Compound & Symmetry & System & Method & Result \\
\hline
hexagonal La2O3 & - & nitrogen incorporated on the oxygen sublattice adjacent to aluminum incorporated on the lanthanum sublattice & HSE06 hybrid DFT & binding energy (EF at midgap, positive = bound) 0.19 eV; binding energy (EF at the CBM, positive = bound) -0.28 eV; binding energy (neutral defects, positive = bound) 0.06 eV \\
Hf6NiP2 & P-62m & - & r2SCAN meta-GGA & real part ε1 of the complex permittivity for 633 nm light -0.78; imaginary dielectric function ε2(633 nm) 25 \\
Ba2YAlS5 & Cmc2_1 & - & r2SCAN+rVV10 & bulk modulus 47 GPa \\
CuAg4Zn5 & P4/mmm & - & r2SCAN meta-GGA & zz component of the Cu electric-field-gradient tensor in its principal axis system 0.91 ×10²¹ V/m²; copper electric field gradient (EFG) asymmetry parameter 0.00; Cu quadrupolar coupling magnitude 4.84 MHz; highest Cu NQR frequency 2.42 MHz \\
Mg3ZnIn & C2/m & (001) facet, 9.3-Å-thick slab & r2SCAN meta-GGA & vacuum work function 4.2 eV \\
Ti2Si & P4/nmm & - & PET-OMat-S (machine-learned potential) & formation enthalpy -0.6 eV/atom \\
Zn2TeSe & P-4m2 & at a temperature of 600 K & r2SCAN+rVV10 & phonon thermal conductivity along the a axis 5.8 W/mK; lattice thermal conductivity κl in the b direction 5.8 W/mK; LTC along the c-axis 5.3 W/mK \\
tetragonal spinel CuMn2O4 & - & (101) facet, outermost layer Mn, subsurface Cu and, on the other side, outermost layer Cu, subsurface 3 O & r2SCAN meta-GGA & mean surface energy γ 1.03 J/m^2; average isotropic surface stress (positive = tensile) -0.2 N/m \\